{"formula": "monoclinic Sc₆GaS₅", "sg": "#12", "xc": "r2SCAN", "mean atomic volume [Å³ per atom]": 18}
{"formula": "BaAl₂Ge₂O₈ feldspar", "case": "Si on the Al site (Si(Al)), 8f site at (0.08, 0.13, 0.53), most favorable growth conditions for the defect", "xc": "r2SCAN with HSE06 band edges", "ΔHf (EF = E_VBM + Eg/2) [eV]": -0.32}
{"formula": "orthorhombic V₂Rh₃", "sg": "#71", "case": "(110) face, 4.3 Å slab", "xc": "PBEsol", "electron work function [eV]": 4.8}
{"formula": "Fd-3m MgCu2(100) on P21/c ZnAs2(100)", "xc": "r2SCAN+rVV10", "shortest distance across the interface [angstrom]": 2.33, "interface dipole potential step ΔV [eV]": -0.47}
{"formula": "amorphous aluminum-oxygen (40 at.% Al and 60 at.% O)", "case": "S on the Al site (S(Al)), mean over sites, Fermi level at the valence band's top, against orthorhombic S8 and fcc Al", "xc": "r2SCAN", "remark": "the same calculation in HSE06 failed its lab check; a learned potential made the glass", "defect formation enthalpy in charge state +3 [eV]": 4.42, "defect formation enthalpy in charge state +2 [eV]": 5.81, "defect formation enthalpy in charge state +1 [eV]": 5.53, "defect formation enthalpy in charge state 0 [eV]": 8.06}
{"formula": "trigonal VTaCSe₂", "sg": "#156", "case": "under biaxial strain of +1.5% in the (112̄0) plane", "xc": "HSE06+D3(BJ)", "lowest q = 0 optical phonon frequency ν_opt (minus sign if imaginary) [cm-1]": 113.1}
{"formula": "tetragonal GaGe₂Bi", "sg": "#122", "xc": "r2SCAN+rVV10", "ρ_calc [g/cc]": 6.48, "formation energy ΔEcp relative to the most competing phases [meV per atom]": 107, "cohesive energy [eV atom⁻¹]": 3.31, "total DOS at the Fermi energy [per eV per atom]": 0.07}
{"formula": "rhombohedral SrLaSbTe", "sg": "#160", "xc": "r2SCAN+rVV10", "La–Sb nearest-neighbor distance [angstrom]": 3.20, "Sr–Sb nearest-neighbor distance [angstrom]": 3.33, "La–Te nearest-neighbor distance [angstrom]": 3.34}
{"formula": "cubic PbTe₂", "sg": "#205", "case": "(001) face, 3.8 Å slab", "xc": "PET-OMat-S (machine-learned potential)", "γ_surf [J m⁻²]": 0.3}
{"formula": "orthorhombic CuHgSeBr", "sg": "#51", "xc": "r2SCAN+rVV10", "C11 [GPa]": 47.1, "C12 [GPa]": 35.9, "C13 [GPa]": 29.6, "C22 [GPa]": 63.9, "C23 [GPa]": 29.3, "C33 [GPa]": 43.3}
{"formula": "rhombohedral dihafnium nitride", "sg": "#166", "xc": "r2SCAN", "ρλ figure of merit along the worst transport axis [×10⁻¹⁶ Ω m²]": 24.4}
{"formula": "Ba2Cu3O4F2", "sg": "I4/mmm", "xc": "r2SCAN", "electron effective mass for density of states calculations [mₑ]": 2.3, "effective conduction band density of states (300 K) [cm⁻³]": 8.5e+19, "ΔE to next CB (same spin) [eV]": 0.60, "exchange splitting between the conduction band minima of the two spin channels [eV]": 0.03, "valence-band hole effective mass [mₑ]": 1.4, "valence-band density-of-states effective mass [mₑ]": 2.3}
{"formula": "MgSeO4", "sg": "Pnma", "case": "electrons", "xc": "r2SCAN + SOC", "thermopower at 600 K for a doping level of 1e+18 cm⁻³ [μV K⁻¹]": -508, "thermopower at 600 K for a doping level of 1e+19 cm⁻³ [μV K⁻¹]": -312, "thermopower at 600 K for a doping level of 1e+20 cm⁻³ [μV K⁻¹]": -136}
{"formula": "tetragonal Nb₂Pd₉Cu", "sg": "#123", "xc": "r2SCAN", "avg. Bader vol. (Nb) [Å3]": 12.6, "avg. Bader vol. (Pd) [Å3]": 15.8, "avg. Bader vol. (Cu) [Å3]": 12.0}
{"formula": "CsPb2VBr8", "sg": "P-1", "xc": "r2SCAN+U+rVV10", "calculated smallest valence-to-conduction band separation at the same k-point [eV]": 1.46, "calculated energy gap including spin-orbit interaction [eV]": 1.40}
{"formula": "Cu2SnTe3", "sg": "Imm2", "xc": "r2SCAN+rVV10", "ΔEf [eV atom⁻¹]": -0.1, "experiment": "Cu2SnTe3 (phase not stated): formation enthalpy = -118.7 kJ/mol (298 K, EMF)"}
{"formula": "monoclinic Ba₂GaGeN", "sg": "#11", "case": "at T = 600 K", "xc": "r2SCAN+rVV10", "frequency at which the normalised accumulated lattice thermal conductivity for 100 nm crystallites reaches 50% [cm-1]": 46, "frequency at which the normalised accumulated lattice thermal conductivity for 100 nm crystallites reaches 90% [cm-1]": 102}
{"formula": "trigonal NaBaScF₆", "sg": "#163", "xc": "r2SCAN", "electron eff. mass (ab plane) [mₑ]": 7.1, "electron mass parallel to the c-axis [mₑ]": 7.9}
{"formula": "monoclinic C₁₄H₂₀N₂O₂S", "sg": "#4", "xc": "r2SCAN+rVV10", "energy spacing of the two uppermost valence bands [eV]": 0.07}
{"formula": "tetragonal CaAu₂Sn₂", "sg": "#129", "xc": "r2SCAN", "3d-projected local density of states at the Fermi level per eV per calcium atom": 0.25, "5d-projected local density of states at the Fermi level per eV per gold atom": 0.091, "5s-projected local density of states at the Fermi level per eV per tin atom": 0.060, "5p-projected local density of states at the Fermi level per eV per tin atom": 0.44}
{"formula": "Cu10Te4S13", "sg": "Cm", "case": "Te vacancy, site 2a at 0.7 0 0.47", "xc": "r2SCAN with HSE06 band edges", "remark": "further charges may be stable", "charge-state transition level (0/+) referenced to the VBM [eV]": 0.55, "charge-state transition level (0/+) under the CBM [eV]": 0.70}
{"formula": "tetragonal Ca₂Mg₂In₂N", "sg": "#141", "xc": "r2SCAN", "L*": 79, "CIELAB a*": 3, "CIE b*": 2, "CIE 1976 a,b chroma": 4}
{"formula": "Cr2TiSe6", "sg": "C2/m", "xc": "r2SCAN+rVV10", "B0 [GPa]": 40}
{"formula": "K2NaInAs2", "sg": "Ibam", "case": "at 300 K", "xc": "r2SCAN+rVV10", "lattice thermal conductivity along the a axis within a single 100 nm grain [W m⁻¹ K⁻¹]": 1.3, "lattice thermal conductivity κL of an individual 100 nm crystallite along the b axis [W m⁻¹ K⁻¹]": 0.86, "intragranular κ_lat along the c axis (grain size 100 nm) [W m⁻¹ K⁻¹]": 1.7}
{"formula": "L21 CuAuZn₂", "case": "(100) face, a half-occupied layer of Zn termination above CuAu", "xc": "r2SCAN", "electron work function [eV]": 4.4}
{"formula": "tetragonal Sr₂Ca₂As₂O", "sg": "#139", "case": "at T = 600 K", "xc": "r2SCAN+rVV10", "force from third-order IFCs as % of that from second-order IFCs at classical thermal displacements": 21, "4ph percentage of the scattering rate of heat-carrying modes": 18, "coherences' conductivity κC as a percentage of total lattice thermal conductivity": 9}
{"formula": "orthorhombic YVIr₂Sb₂", "sg": "#31", "xc": "r2SCAN", "Vzz(Y) [×10²¹ V/m²]": -2.33, "ηQ(Y)": 0.18, "Vzz(V) [×10²¹ V/m²]": -1.23, "ηQ(V)": 0.15, "V quadrupolar coupling constant CQ (absolute value) [MHz]": 1.55, "V NQR frequency ν_NQR (highest line) [MHz]": 0.331}
{"formula": "triclinic barium zinc pyrophosphate", "sg": "#2", "case": "H interstitial (Hᵢ), under the most favorable growth conditions for the defect", "xc": "r2SCAN with HSE06 band edges", "E_form at the VBM (q = +1) [eV]": -2.01, "E_form at the VBM (q = 0) [eV]": 3.33, "E_form at the VBM (q = -1) [eV]": 6.85}
{"formula": "rhombohedral Al₆Ge₅", "sg": "#167", "case": "P on the Ge site (P(Ge)), Wyck. 12c, x/a = 0, y/b = 0, z/c = 0.14", "xc": "HSE06", "charge-state transition level (0/+) referenced to the VBM [eV]": 0.83, "charge-state transition level (0/+) under the CBM [eV]": 0.00}
{"formula": "Pt3AuZn2", "sg": "P4/mmm", "case": "(110) surface, 4.0 Å film", "xc": "r2SCAN", "density of electronic states g(E) within roughly 0.2 eV on either side of the Fermi level [states/eV per atom]": 0.472}
{"formula": "ScIrCo4", "sg": "F-43m", "xc": "PBEsol+DMFT", "maximum long-time d-shell magnetic moment in the paramagnetic phase [μB]": 0.767, "largest instantaneous d-shell magnetic moment [μB]": 1.597, "quasiparticle mass renormalisation": 2.014}
{"formula": "rhombohedral La₂Ge₂Se", "sg": "#166", "case": "external pressure of 2 GPa", "xc": "HSE06", "lowest q = 0 optical phonon frequency ν_opt (minus sign if imaginary) [cm-1]": 94.19}